Simulation summary

CuPt-ordered GaInSb2 / PET-OMAD-S (machine-learned potential) / conventional cell volume (hexagonal axes) 379.0 Å³ / number of formula units Z 3 / volume per atom 31.58 Å³
cesium sodium mercury iodide (CsNaHg2I6) (space group R-3, No. 148) / r2SCAN+rVV10 / conventional cell volume (hexagonal axes) 1479 Å³ / number of formula units Z 3
ordered TlIn0.5Ga0.5Te2 (space group I-42m, No. 121) / r2SCAN+rVV10 / conventional cell volume 510.7 Å³ / number of atoms in the cell 16
strontium zirconium fluoride (SrZr2F11) (space group Ibam, No. 72) / r2SCAN / conventional cell volume 913.9 Å³ / number of atoms in the cell 56
FeNi (space group P-6m2) / r2SCAN / conventional cell volume 22.24 Å³ / number of formula units Z 1
Sc2ZrIn intermetallic (space group P4/mmm, No. 123) / TM / conventional cell volume 90.90 Å³ / number of formula units Z 1
Hg3Bi2S2Cl8 (space group C2/m, No. 12) / rev-vdW-DF2 / conventional cell volume (Z = 2) 808.5 Å³
Mo (space group P6/mmm) / PBEsol / conventional cell volume (3 atoms) 46.76 Å³
lanthanum tin iodide (LaSnI) (space group P-3m1, No. 164) / r2SCAN+rVV10 / conventional cell volume (6 atoms) 222.6 Å³
BeZn3Si4N8 (space group P21, No. 4) / HSE06 / conventional cell volume 313.3 Å³ / number of formula units Z 2
cubic strontium stannate (space group Pm-3m, No. 221) / LDA / conventional cell volume 64.52 Å³ / number of atoms in the cell 5
strontium manganese oxide (Sr4MnO5) (space group Pmmm, No. 47) / r2SCAN / conventional cell volume 314.0 Å³ / number of atoms in the cell 20 / volume per atom 15.70 Å³
LiAgAl2S4 (space group I-4) / r2SCAN / conventional cell volume (16 atoms) 328.5 Å³
pyrite-type manganese diselenide / HSE06 / conventional cell volume 269.2 Å³ / number of formula units Z 4 / volume per atom 22.43 Å³
PbH3BCl5NSi (space group P21/m, No. 11) / LDA / conventional cell volume (24 atoms) 463.1 Å³ / volume per atom 19.29 Å³
AuScHg2 intermetallic (space group Fm-3m, No. 225) / PBEsol / conventional cell volume 295.3 Å³ / number of formula units Z 4